Calculated properties

We ran DFT (r2SCAN) on AcCN2F [P21/m] and found that its cell volume V is 146.6 Å³, its number of formula units Z is 2 and its volume per atom is 14.66 Å³. We ran DFT (r2SCAN) on NbIn5Al [Cmcm] and found that its cell volume V is 639.8 Å³, its number of formula units Z is 4 and its volume per atom is 22.85 Å³. When Tl2GeClBr3 [Immm] is calculated with rSCAN, the cell volume V is 462.8 Å³ and the number of formula units Z is 2. When PdCo2InSb [P3m1] is calculated with hybrid DFT (HSE06), the cell volume V is 80.40 Å³ and the number of atoms in the cell is 5. When HfNb(PO4)3 [R3c] is calculated with DFT (r2SCAN), the cell volume V (hexagonal axes, Z = 6) is 1504 Å³. When Sc2IrAg [Fm-3m] is calculated with DFT (r2SCAN), the cell volume V is 287.4 Å³ and the number of atoms in the cell is 16. We ran PET-OMAD-S+D3(BJ) (machine-learned potential) on Hf2Se4Br3Cl [P1] and found that its cell volume V (10 atoms) is 244.3 Å³. When ScIn2GaN4 [Cm] is calculated with DFT-PBE, the cell volume V is 232.8 Å³, the number of atoms in the cell is 16 and the volume per atom is 14.55 Å³. When C44H28 [P-1] is calculated with r2SCAN+rVV10, the cell volume V (Z = 1) is 679.7 Å³. We ran MACE-MPA-0 (machine-learned potential) on Cu4In2SnSb [Pm] and found that its cell volume V is 149.3 Å³, its number of atoms in the cell is 8 and its volume per atom is 18.66 Å³. We ran hybrid DFT (HSE06) on PuAl2 [Fd-3m] (remark: not the ground state) and found that its cell volume V is 480.9 Å³ and its number of atoms in the cell is 24. When ordered In0.5Ga0.5Sb [R-3m] is calculated with PET-OMAD-S (machine-learned potential), the cell volume V (hexagonal axes, 12 atoms) is 302.7 Å³.